Computed values

Task: estimate the r2SCAN result for PdPtRhY (#47).
Answer: cell volume (4 atoms) 67.39 Å³

Q: What does rev-vdW-DF2 give for Rb4IBr3 (Im-3m)?
A: The volume of the conventional unit cell is 582.2 Å³ and the number of formula units Z is 2.

Q: What does r2SCAN give for Sr4O2(SO4)S (P1)?
A: The unit cell volume is 1302 Å³ and the number of atoms in the cell is 72.

Q: What does r2SCAN give for Sc₃TmO₆ (#11)?
A: The unit cell volume is 231.8 Å³ and the number of formula units Z is 2.